DFT results

Within r2SCAN+SOC, Ag1 B1 Pt2 (P2₁/m, no. 11) is found to have a DOS within ~0.2 eV of EF of 0.248 states/eV per atom. In1 P1 was studied in full matrix elements in PBEsol, on HSE06's bands, where its electron mobility calculated with full electron–phonon matrix elements equals 4600 cm2/V·s and its μp (full-matrix-element calculation) equals 220 cm2/V·s. Within r2SCAN meta-GGA, ZrAl2Si (I-4m2) is found to have a spectral reflectance R(λ) at 450 nm of 54 %, a spectral reflectance R(λ) at 550 nm of 53 %, a spectral reflectance R(λ) at 633 nm of 55 % and a spectral reflectance R(λ) at 650 nm of 54 %. Within r2SCAN+rVV10, Ba4HgI5 (Immm) is found to have a net spin moment of 0.00 μB/atom. Al2 Li1 O6 Sb1 (R3, no. 146) was studied in r2SCAN meta-GGA, where its energy separation ΔE to the next valence band equals 0.00 eV. Within r2SCAN+U, F6 Mg2 V1 (P4₂/mnm, no. 136) is found to have a shear modulus μ of 45.6 GPa, an elastic modulus of 120 GPa, a Poisson's coefficient ν of 0.31, a density ρ of 3.46 g/cm^3, an incompressibility K of 105 GPa and an AU of 2.0. B1 Co1 (I4₁/amd, no. 141) (+1% biaxial strain in the (001) plane) was studied in r2SCAN meta-GGA (remark: doubtful: the average over energy may be far from the value at the Fermi level itself, and can even change the other way), where its DOS within ~0.2 eV of EF equals 0.621 states/eV per atom. Cd2 Hg1 Mg1 Se4 (101) (I-42m, no. 121) (outermost layer a half layer of Hg, subsurface Se) was studied in r2SCAN+rVV10, where its surface formation energy equals 0.60 J/m^2. Within r2SCAN meta-GGA, chalcopyrite CuInS₂ is found to have an effective e33 along the optimum direction of 0.29 C m⁻², a largest longitudinal piezoelectric charge coefficient of 3.7 pC/N, a largest piezoelectric shear constant d of 8.4 pC/N, an absolute value of the hydrostatic piezoelectric modulus dh of 0.0 pC/N, a longitudinal piezoelectric g constant maximised over direction of 33.9 mV m/N and a max. coupling kt² of 0.6 %. Ag1 S2 (P2/c, no. 13) was studied in r2SCAN meta-GGA, where its dNN(S–S) equals 2.04 angstrom and its minimum Ag–S interatomic distance equals 2.44 angstrom. P-type carriers in Sb2 Se3 (Fdd2, no. 43) was studied in HSE06 + spin-orbit coupling, where its Seebeck coefficient at 300 K and a carrier concentration of 1e+18 cm⁻³ equals 379 μV/K, its Seebeck coefficient at 300 K and a carrier concentration of 1e+19 cm⁻³ equals 199 μV/K, its Seebeck coefficient at 300 K and a carrier concentration of 1e+20 cm⁻³ equals 96 μV/K and its Seebeck coefficient at 300 K and a carrier concentration of 1e+21 cm⁻³ equals 48 μV/K. O3 Pt1 Sr1 (Cmcm, no. 63) (at 300 K) was studied in r2SCAN meta-GGA, where its phonon thermal conductivity along the a axis equals 50 W/(m K), its κ_lat (b axis) equals 13 W/(m K) and its lattice part of the thermal conductivity along c equals 22 W/(m K). Li16 N8 O1 Ta2 (R-3, no. 148) was studied in r2SCAN meta-GGA, where its dimensionless Fröhlich coupling strength for electrons equals 1.60, its electron-polaron binding energy Eb equals 124 meV, its polaron-renormalized electron effective mass equals 1.1 m0 and its effective LO phonon energy ħω_LO equals 76 meV. Experimentally, Er1 Na1 Se2 (R-3m) has a = 4.091, c = 20.8 Å (NaFeO2 type). Within GGA-PBEsol, Er1 Na1 Se2 (R-3m, no. 166) is found to have a unit cell dimension a of 4.092 angstrom, a lattice constant c of 20.45 angstrom, a density ρ of 5.851 g/cm^3 and an avg. NN distance rNN of 2.872 angstrom. Within r2SCAN meta-GGA, ordered InAs₀.₈Sb₀.₂ (R3m, no. 160) (on the lattice of In5P4Sb) (remark: without LO-TO splitting) is found to have a highest optical phonon frequency at Γ of 245 cm⁻¹. Within r2SCAN meta-GGA, ordered Hf₀.₅Zr₀.₅Zn (P4/mmm, no. 123) is found to have an imaginary dielectric function ε2 (interband only) at 3 eV of 13 and an imaginary dielectric function ε2 (interband only) at 5 eV of 6.8. C4H6CdO6 (P-1) was studied in r2SCAN+rVV10, where its mean atoms-in-molecules (AIM) basin volume for Cd equals 14.7 Å³, its mean atoms-in-molecules (AIM) basin volume for H equals 3.1 Å³, its mean atoms-in-molecules (AIM) basin volume for C equals 7.5 Å³ and its mean atoms-in-molecules (AIM) basin volume for O equals 16.6 Å³. Within r2SCAN+U and HSE06, Ge2 Mn1 O7 Sr2 (P-42₁m, no. 113) is found to have a frequency of the strongest IR mode of 309 cm⁻¹, an integrated molar absorption coefficient of the strongest IR band of 1296 km/mol, a total IR intensity of 5889 km/mol and a maximum polar LO phonon wavenumber of 867 cm⁻¹. Au3 Ba2 Si1 (Pmm2, no. 25) was studied in r2SCAN meta-GGA, where its ρ × λ (worst axis) equals 36.4 ×10⁻¹⁶ Ω m². Au1 F6 Sn1 (P-1, no. 2) was studied in HSE06 hybrid DFT, where its optical dielectric constant equals 2.53, its RI equals 1.59, its birefringence equals 0.131, its sub-bandgap reflectance equals 0.052 and its αel equals 9.20 Å³ per formula unit. Within HSE06 hybrid DFT, LuBi3O6 (R-3) is found to have a theoretical minimum vertical gap between the valence and conduction bands of 3.68 eV and a density ρ of 8.68 g/cm^3. Within r2SCAN+rVV10, Nb1 Te3 (Cmcm, no. 63) is found to have an unscreened plasma energy of the conduction electrons of 3.15 eV, a lowest bare plasma energy over all polarisations of 1.47 eV, an energy of the lowest plasmon mode of 18.80 eV, a solar absorptance αs (opaque) of 53 %, a visible transmittance T_vis at a film thickness of 10 nm of 21 % and a spectral width of the hyperbolic regime of 0.36 eV. Ba3 Ca1 N6 Re2 (P-3m1, no. 164) was studied in HSE06 hybrid DFT, where its theoretical E_gap equals 2.46 eV. Al3 Hf5 N1 (11-20) (P6₃/mcm, no. 193) was studied in r2SCAN meta-GGA, where its E_vac − EF equals 4.53 eV.